{"compound": "Sc2S3", "space_group": "R-3c", "method": "vdW-DF-cx", "remark": "doubtful: it includes the strain energy of another functional's geometry", "E_form [eV/atom]": -2.05, "experimental value": "Sc2S3 (Fddd): formation enthalpy = -2.4284 eV/atom (298 K)"}
{"compound": "kyanite (Al2SiO5)", "system": "vacancy on the oxygen sublattice, Wyckoff 2i, at 0.44 0.72 0.94 in direct coordinates", "method": "HSE06", "remark": "further charges may be stable", "PL FWHM (300 K, electron capture, initial charge +1) [eV]": 0.91}
{"compound": "Cs3CeHo2Te6", "space_group": "C2/m", "method": "r²SCAN+rVV10", "electron effective mass at 9° from the a axis [mₑ]": 4.0, "effective mass of electrons along the crystallographic b axis [mₑ]": 4.5, "conduction-band effective mass at 9° from the normal to the (001) plane [mₑ]": 4.5}
{"compound": "CrN", "space_group": "P63/mmc", "method": "PBEsol", "electronic density of states near the Fermi level (within about 0.2 eV) [states/eV per atom]": 0.666}
{"compound": "MgTi3N4", "space_group": "Cmmm", "method": "r2SCAN", "rigidity modulus [GPa]": 200.2, "Young's modulus E [GPa]": 478}
{"compound": "ZnP2O6", "space_group": "Cc", "method": "r²SCAN shifted to the HSE06 gap", "n (E ∥ c, λ = 589 nm)": 1.56, "real part of the refractive index for E ∥ b at 589 nm": 1.57, "index of refraction for 589 nm light polarized perpendicular to the bc-plane": 1.58, "experimental value": "ZnP2O6 (amorphous): refractive index = 1.526 (at 546.06 nm, melt-quenched glass)"}
{"compound": "MgK3H5", "space_group": "I4/mcm", "method": "r2SCAN", "E_hull [meV per atom]": 40, "cohesion energy [eV/atom]": 2.07, "density [g cm⁻³]": 1.46}
{"compound": "ScPd5As", "space_group": "P4/mmm", "method": "r2SCAN", "phonon energy ħω below which 50% of the resistivity ρ(77 K) arises [meV]": 13}
{"compound": "Al3CoY2", "space_group": "R-3m", "method": "r2SCAN", "volume dependence of the magnetic moment, ∂ln m/∂ln V": 1.24, "bulk modulus [GPa]": 85.9}
{"compound": "Li(110) deposited on matlockite-type LaOCl(001)", "method": "r²SCAN+rVV10", "remark": "this method failed a lab check: a work of adhesion's change between two substrates", "ideal work of separation (W_sep) [J/m²]": 0.320, "W_adh (upper limit 2 × metal surface energy) [J/m²]": 0.322, "θc [deg]": 114}
{"compound": "HfBe2Ba2O6", "space_group": "R-3m", "method": "HSE06", "calculated smallest direct gap [eV]": 6.31, "calculated Eg (with SOC) [eV]": 6.30, "calculated minimum vertical band gap in the presence of SOC [eV]": 6.30}
{"compound": "Mn2CdBr6", "system": "bromine-site sulfur in a sheet, sublattice concentration 1/24", "method": "LDA", "total spin magnetic moment of the cell [Bohr magnetons]": 39, "largest single-site spin moment (m_max) [Bohr magnetons]": 4.771}
{"compound": "L12 PtPd3", "space_group": "Pm-3m", "method": "PBEsol+DMFT", "maximum long-time d-shell magnetic moment in the paramagnetic phase [Bohr magnetons]": 0.091, "largest instantaneous d-electron local moment [Bohr magnetons]": 0.743, "quasiparticle mass renormalisation": 1.119}
{"compound": "Ti3NbP2", "space_group": "I4mm", "method": "PBEsol", "mean atomic volume [Å³ per atom]": 14.5}
{"compound": "SnAg3Y3S8", "space_group": "R-3m", "system": "holes in the valence band", "method": "r²SCAN+SOC", "remark": "The undoped crystal's own electrons and holes change the coefficient by 10 μV/K or more up to 10¹⁹ per cm³ at 600 K and up to 10²⁰ at 900 K, and the second set's often at heavier doping and lower temperature too. Those values, of which some even have their sign reversed, hang on the gap, and on giving electrons and holes the same relaxation time. r2SCAN usually makes a gap too narrow. HSE06 gives these bands a gap of 1.05 eV", "maximum S²σ/τ at room temperature [×10¹⁰ W/(m K² s)]": 19, "maximum S²σ/τ at 600 K [×10¹⁰ W/(m K² s)]": 39, "maximum S²σ/τ at 900 K [×10¹⁰ W/(m K² s)]": 60}
{"compound": "CaZnOS", "space_group": "P63mc", "method": "r²SCAN with HSE06 band edges", "p-type Fermi-level pinning energy relative to the valence band maximum [eV]": 0.38, "n-type doping limit (E_CBM − EF) [eV]": 0.55}
{"compound": "MoPt6Ga", "space_group": "P4/mmm", "method": "r2SCAN", "local magnetic moment on Mo [Bohr magnetons]": 0.91}
{"compound": "57R-SiC", "method": "r2SCAN", "density-of-states mass of conduction electrons [mₑ]": 1.0, "conduction-band effective DOS at room temperature [cm^-3]": 2.5e+19, "splitting between the lowest and second-lowest conduction bands [eV]": 0.17, "effective mass of holes [mₑ]": 1.5, "effective hole mass for density of states calculations [mₑ]": 2.3, "effective density of states at the valence band edge at room temperature [cm^-3]": 8.7e+19, "experimental value": "SiC (phase not stated): hole mass = 1 m_e (mean value)"}
{"compound": "Mn3Sb5O9I3", "space_group": "P-1", "system": "121Sb Mössbauer effect", "method": "r²SCAN+rVV10", "⟨δ⟩ relative to InSb [mm/s]": -3.92}
{"compound": "Pt4MgLa", "space_group": "F-43m", "method": "r2SCAN", "temperature coefficient of resistivity at room temperature [% per K]": 0.34, "electrical resistivity at 77 K [micro-ohm cm]": 7.5, "8 nm wire resistivity at room temperature along the best of three axes [micro-ohm cm]": 54, "current-weighted MFP at room temperature [nm]": 4.8, "Drude lifetime τD at room temperature [fs]": 7.7, "electronic thermal conductivity κe at room temperature estimated using the Wiedemann-Franz law [W/(m K)]": 22}
{"compound": "Sc2OS2", "space_group": "C2/m", "method": "r2SCAN", "rigidity modulus [GPa]": 44, "Young's modulus E [GPa]": 110}
{"compound": "Er2O2Se", "space_group": "P-3m1", "method": "r2SCAN", "high-frequency edge of the phonon DOS [1/cm]": 569, "highest LO phonon frequency at Γ [1/cm]": 568, "average phonon frequency ⟨ω⟩ [1/cm]": 254, "Debye temperature from the mean lattice vibrational frequency [K]": 488, "maximum phonon gap [1/cm]": 71, "ZPVE [meV per atom]": 47.3}
{"compound": "Zn5Sc3", "space_group": "I4/mmm", "method": "r2SCAN", "E_form [eV/atom]": -0.36}
{"compound": "amorphous Ta82Al18 oxide", "method": "r²SCAN+rVV10", "remark": "a learned potential made the glass", "electronic dielectric constant εel": 3.99, "static permittivity εs": 17.7}
{"compound": "Fe(H2PO4)2·2H2O", "space_group": "P21/c", "method": "r²SCAN+U+rVV10", "root mean square displacement (RMSD) of Fe along the crystallographic a axis at 298 K [Å]": 0.098, "b-axis RMS displacement of Fe at 298 K [Å]": 0.087, "root-mean-square displacement of iron along the c axis at 298 K [Å]": 0.091, "root mean square displacement (RMSD) of H along the crystallographic a axis at 298 K [Å]": 0.164, "b-axis RMS displacement of H at 298 K [Å]": 0.165, "root-mean-square displacement of hydrogen along the c axis at 298 K [Å]": 0.157}
{"compound": "ReMoS3Se", "space_group": "Cm", "system": "2D sheet, thickness of 3 layers", "method": "rVV10", "electronic density of states near the Fermi level (within about 0.2 eV) [states/eV per atom]": 0.513}
{"compound": "elpasolite LaLiCs2Cl6", "method": "r²SCAN+rVV10", "Cs-site Vzz [×10²¹ V/m²]": 0.00, "Li-site Vzz [×10²¹ V/m²]": 0.00, "La-site Vzz [×10²¹ V/m²]": 0.00, "Cl-site Vzz [×10²¹ V/m²]": 2.26, "Cl-site field-gradient asymmetry parameter": 0.00, "magnitude of CQ(Cl) [MHz]": 4.47}
{"compound": "Ba3Pb(SO4)4", "space_group": "Pm", "method": "r2SCAN", "bulk modulus B [GPa]": 59}
{"compound": "ordered Hg0.5Cd0.5O", "space_group": "R-3m", "system": "mercury-site lanthanum, chemical potential limit: equilibrium with host decomposition phases", "method": "r²SCAN with HSE06 band edges", "remark": "further charges may be stable", "ΔHf (EF = E_VBM + Eg/2) [eV]": 3.08}
{"compound": "OsPrH5", "space_group": "Cmcm", "method": "r2SCAN", "electron effective mass along [001] [mₑ]": 0.31, "effective mass of electrons along the crystallographic b axis [mₑ]": 1.8, "electron effective mass along [100] [mₑ]": 4.4}
{"compound": "Al16Rh7Hf6", "space_group": "Fm-3m", "method": "r2SCAN", "optical reflectivity R at 450 nm [%]": 53, "optical reflectivity R at 550 nm [%]": 49, "optical reflectivity R at 633 nm [%]": 44, "optical reflectivity R at 650 nm [%]": 44}
{"compound": "Ti3SnC2Se2", "space_group": "P3m1", "method": "LAK", "remark": "doubtful: it includes the strain energy of another functional's geometry", "E_form [eV/atom]": -0.60}